DFT results

Q: What does r²SCAN give for LaPdCuAl5 [Imm2]?
A: The real relative permittivity (n² − k²) at 633 nm is 1.1 and the imaginary dielectric function ε2(633 nm) is 31.

Task: estimate the r²SCAN result for YPd3 [I4/mmm, #139].
Answer: real relative permittivity (n² − k²) at 633 nm 12 and imaginary dielectric function ε2(633 nm) 20

Q: What does r²SCAN give for Sr2PtIn [Amm2, #38]?
A: The real relative permittivity (n² − k²) at 633 nm is -4.3 and the imaginary dielectric function ε2(633 nm) is 8.3.

Q: What does r²SCAN+rVV10 give for Sr2InSbP [P2_1/m, #11]?
A: The real relative permittivity (n² − k²) at 633 nm is 9.0 and the imaginary dielectric function ε2(633 nm) is 8.6.

Task: estimate the r²SCAN result for Pd2AuZn5 [I4/mmm, #139].
Answer: real relative permittivity (n² − k²) at 633 nm -16 and imaginary dielectric function ε2(633 nm) 5.7

Q: What does r²SCAN give for Sr4Au2O [I4/mmm]?
A: The real relative permittivity (n² − k²) at 633 nm is -4.8 and the imaginary dielectric function ε2(633 nm) is 4.8.

Q: What does r²SCAN give for BaRhSiN [P4/nmm, #129]?
A: The real relative permittivity (n² − k²) at 633 nm is 7.5 and the imaginary dielectric function ε2(633 nm) is 12.

Task: estimate the r²SCAN+rVV10 result for La4FeBi2 [I4/mmm, #139].
Answer: real relative permittivity (n² − k²) at 633 nm 7.0 and imaginary dielectric function ε2(633 nm) 14